At the r²SCAN level, trigonal Li₂CaO₂ (space group P3̄m1) shows a cell volume V of 52.20 Å³ and a number of formula units Z of 1. According to HSE06, tetragonal La₂SnSe (space group P4/mmm) has a cell volume V of 128.0 Å³ and a number of formula units Z of 1.